First-principles data

At the r²SCAN+rVV10 level, a (0001)-oriented surface of Bi3Ba5 (P6_3/mcm, hexagonal) (outermost layer half a layer of Ba, subsurface Ba3Bi3) shows a γ_surf of 0.50 J/m2. At the r²SCAN+D3(BJ)-ATM level, a (001)-oriented surface of orthorhombic perovskite lanthanum yttriate (11.7-Å-thick slab) shows a γ_surf of 1.37 J/m2. According to r2SCAN, a (11-2)-oriented surface of VIrO5 (C2/c, monoclinic) has a γ_surf of 0.84 J/m2. At the r²SCAN+rVV10 level, a (0001)-oriented surface of Sc3LiS4 (R-3m, rhombohedral) shows a γ_surf of 0.61 J/m2.